Simulation summary

Crystal  Space group  Functional  Result
Cs2RbMnF7  P4/mbm, No. 127  PBE+U  cell volume V 450.6 Å³; number of atoms in the cell 22
V3Cr3B8  Pmm2, No. 25  GGA-PBE  cell volume (14 atoms) 115.2 Å³
GaPO4  C2221, No. 20  PET-MAD-S 1.6 (machine-learned potential)  volume of the unit cell (24 atoms) 330.7 Å³
AgAuCu3In  P3m1, No. 156  r²SCAN  unit-cell volume (6 atoms) 89.92 Å³